{"formula": "Ir2S2BrCl", "sg": "Pmm2", "xc": "r²SCAN+rVV10", "M_tot per f.u. [μB]": 0.00}
{"formula": "RbAgSe", "sg": "Cmcm", "xc": "r²SCAN+rVV10", "total spin moment [μB per formula unit]": 0.00}
{"formula": "AcVO3", "sg": "Pm-3m", "xc": "r2SCAN", "total spin moment [μB per formula unit]": 0.00}
{"formula": "MgFe6Ge6", "sg": "P6/mmm", "xc": "r2SCAN", "net moment per formula unit [μB]": 0.00}
{"formula": "Y11Sb5O28", "sg": "Pm", "xc": "r2SCAN", "total spin moment per formula unit [μB]": 0.00}
{"formula": "La2YRhO6", "sg": "P21/m", "xc": "r2SCAN", "net magnetic moment [μB per formula unit]": 0.00}
{"formula": "Zr2GeSiAsTe", "sg": "P4/nmm", "xc": "r2SCAN", "total magnetization [μB per formula unit]": 0.00}
{"formula": "Ga2PBr3", "sg": "I-42d", "xc": "r2SCAN", "total magnetic moment [μB/formula unit]": 0.00}
{"formula": "Ba2CeThO6", "sg": "P21/c", "xc": "r2SCAN", "net moment [μB/formula unit]": 0.00}
{"formula": "MgTi3O6", "sg": "R3", "xc": "r2SCAN", "total spin moment per formula unit [μB]": 2.0}
{"formula": "AgPbPuSe3", "sg": "P21/m", "xc": "r²SCAN+rVV10", "net magnetic moment [μB/formula unit]": 5.00}
{"formula": "HC(NH2)2FeS2", "sg": "P-1", "xc": "r²SCAN+rVV10", "magnetic moment [μB/formula unit]": 0.00}
{"formula": "La4Zn3O9", "sg": "Pnma", "xc": "r²SCAN0", "total spin moment [μB per formula unit]": 0.00}
{"formula": "Na4SnO4", "sg": "P-421c", "xc": "r2SCAN", "net magnetic moment [μB per formula unit]": 0.00}
{"formula": "TlCuZrS3", "sg": "Cmcm", "xc": "r2SCAN", "magnetic moment per formula unit [μB]": 0.00}
{"formula": "MoReOsB6", "sg": "Ama2", "xc": "r2SCAN", "total magnetic moment [μB/formula unit]": 0.00}
{"formula": "RaAcI5", "sg": "P21/m", "xc": "r²SCAN+rVV10", "magnetic moment [μB/formula unit]": 0.00}
{"formula": "Be4Ni3Al5O16", "sg": "P1", "xc": "r²SCAN+U", "total magnetic moment [μB per formula unit]": 3.00}
{"formula": "Cd3Se2Br2", "sg": "P-4m2", "xc": "r²SCAN+D4", "total spin moment [μB/formula unit]": 0.00}
{"formula": "Mn2Ni2W2O9", "sg": "P-3c1", "xc": "r2SCAN", "remark": "another spin order may be lower", "total spin moment [μB/formula unit]": 12.0}
{"formula": "Ba2Cu2Se3", "sg": "Cm", "xc": "r2SCAN", "net moment per formula unit [μB]": 0.00}
{"formula": "Cr3C", "sg": "Pnma", "xc": "PBEsol", "magnetic moment [μB per formula unit]": 0.00}
{"formula": "RbBeVS4", "sg": "I-4", "xc": "r2SCAN", "net magnetic moment [μB/formula unit]": 0.00}
{"formula": "Co2Ni3Cu2", "sg": "I4mm", "xc": "SOGGA", "remark": "another spin order may be lower", "total spin moment [μB/formula unit]": 5.00}